| crystal | symmetry | functional | film's extinction coefficient k at 193 nm | film's refractive index n at 193 nm | thickness for an optical density of 3 at 193 nm [nm] |
|---|---|---|---|---|---|
| Pr3AsSe2 | Immm, #71 | r2SCAN, with independent particles | 2.04 | 1.99 | 52 |